According to PBEsol, CaYPd5AsP (space group P4mm, No. 99) has a DOS near E_F (about ±0.2 eV) of 0.248 states/eV per atom.

According to r²SCAN, Sc3Cu2In3 (space group P-62m, No. 189) has an interband imaginary permittivity ε″ at 0.5 eV of 48, an interband imaginary permittivity ε″ at 0.75 eV of 30, an interband imaginary permittivity ε″ at 1 eV of 32, an interband imaginary permittivity ε″ at 1.25 eV of 32, an interband imaginary permittivity ε″ at 1.5 eV of 19 and an interband imaginary permittivity ε″ at 2 eV of 19.

According to LDA, 4H-SnS2 (space group P63mc, No. 186) (+5.4% shear strain between [0001] and [1-100]) has an energy difference ΔE with respect to the unstrained lattice of 2.452 meV per atom and a shear component of the stress tensor of 0.570 GPa.

According to r²SCAN, Pd8B2Sb (space group C2/m, No. 12) has a volume-normalized absorption cross section of a small nanosphere in water (400–700 nm) of 20 μm²/μm³ and a volume-normalized absorption cross section of a small nanosphere in water (700–1350 nm) of 4.7 μm²/μm³.

At the r²SCAN level, NaK3ZrSe4 (space group P-43m, No. 215) (on the lattice of NaAg3ZrSe4) (remark: without LO-TO splitting) shows a highest-frequency Γ mode without LO–TO splitting of 351 cm^-1.

According to r²SCAN+U, ZnFeF5·2H2O (space group Imma, No. 74) has a valence-band separation E_v1 − E_v2 within the VBM spin channel of 0.06 eV.

According to r²SCAN+U, KTP-type TlTiO(AsO4) has a ΔE_f of -2.12 eV/atom.

At the PBEsol level, PdPt3Se8 (space group R-3, No. 148) (+2.4% biaxial strain in the (0001) plane) shows a volume per atom of 19.6 Å^3/atom.

According to r²SCAN, TiNi4Be8 (space group I4/mmm, No. 139) has a density of 4.87 g/cc, a formation energy ΔE_cp relative to the most competing phases of 102 meV per atom, a cohesive energy (E_coh) of 4.42 eV/atom and a DOS at the Fermi level of 0.54 per eV per atom.

According to r²SCAN, Ba8Ir2Au (space group C2/m, No. 12) has a plasma frequency of 1.81 eV, a Fermi-surface rms average of v_F of 3.00 ×10⁵ m/s, a ρ_0 × λ of 48.0 ×10⁻¹⁶ Ω m², a lowest plasma frequency ω_p of 1.57 eV, a maximum Drude plasma frequency of 1.96 eV and a ρ_0λ along the best axis of 42.9 ×10⁻¹⁶ Ω m².

According to PBEsol, Sc2GaAlN4 (space group P4/mmm, No. 123) has a ΔE_f of -1.30 eV/atom.

At the r²SCAN level, Hg2GaAl (space group C2/m) (on the lattice of Zn2GaAl) shows a lowest zone-center optical phonon frequency (negative if imaginary) of 57.24 cm^-1.